Calculated properties

Task: estimate the r2SCAN+rVV10 result for Sr2CaPd4Bi3 (P-4m2).
Answer: bandwidth of hyperbolic dispersion 0.00 eV and ⟨ε_2^inter⟩ (800–2500 nm) 26

Q: What does r2SCAN+rVV10 give for SrAgSb2 (P4/nmm)?
A: The bandwidth of hyperbolic dispersion is 0.20 eV and the ⟨ε_2^inter⟩ (800–2500 nm) is 22.

Q: What does r2SCAN give for Ti4RhPd (Cmmm)?
A: The bandwidth of hyperbolic dispersion is 0.00 eV and the ⟨ε_2^inter⟩ (800–2500 nm) is 40.

Q: What does r2SCAN give for rutile NbO2 (P42/mnm)?
A: The bandwidth of hyperbolic dispersion is 1.36 eV and the ⟨ε_2^inter⟩ (800–2500 nm) is 2.1.

Q: What does r2SCAN+rVV10 give for Ca3AgSn3Bi2 (P-62m)?
A: The bandwidth of hyperbolic dispersion is 0.00 eV and the ⟨ε_2^inter⟩ (800–2500 nm) is 26.

Q: What does r2SCAN give for La2CoCuZn (P21/m)?
A: The bandwidth of hyperbolic dispersion is 0.00 eV and the ⟨ε_2^inter⟩ (800–2500 nm) is 48.

Q: What does r2SCAN give for Sr2Zn6Ge3 (P-62m)?
A: The bandwidth of hyperbolic dispersion is 0.14 eV and the ⟨ε_2^inter⟩ (800–2500 nm) is 15.

Q: What does r2SCAN give for Mg3Cu2Ga3 (Cmcm)?
A: The bandwidth of hyperbolic dispersion is 0.00 eV and the ⟨ε_2^inter⟩ (800–2500 nm) is 62.

Task: estimate the r2SCAN result for SrAuGa (P-6m2).
Answer: bandwidth of hyperbolic dispersion 0.00 eV and ⟨ε_2^inter⟩ (800–2500 nm) 20

Task: estimate the r2SCAN result for Y2Au3Si (Pmm2).
Answer: bandwidth of hyperbolic dispersion 0.00 eV and ⟨ε_2^inter⟩ (800–2500 nm) 25

Task: estimate the r2SCAN result for NiPd2Sb4 (C2/m).
Answer: bandwidth of hyperbolic dispersion 0.00 eV and ⟨ε_2^inter⟩ (800–2500 nm) 47

Q: What does r2SCAN give for TiNbPdZn (P4mm)?
A: The bandwidth of hyperbolic dispersion is 0.00 eV and the ⟨ε_2^inter⟩ (800–2500 nm) is 50.

Task: estimate the r2SCAN result for In3Ga2 (P4/mbm).
Answer: bandwidth of hyperbolic dispersion 0.00 eV and ⟨ε_2^inter⟩ (800–2500 nm) 105

Task: estimate the r2SCAN result for BaPdIn2 (Cmcm).
Answer: bandwidth of hyperbolic dispersion 0.00 eV and ⟨ε_2^inter⟩ (800–2500 nm) 32

Task: estimate the r2SCAN result for LaMgCu10 (Pmmm).
Answer: bandwidth of hyperbolic dispersion 0.00 eV and ⟨ε_2^inter⟩ (800–2500 nm) 54

Q: What does r2SCAN give for Ga14AlSn (P4/mmm)?
A: The bandwidth of hyperbolic dispersion is 0.00 eV and the ⟨ε_2^inter⟩ (800–2500 nm) is 63.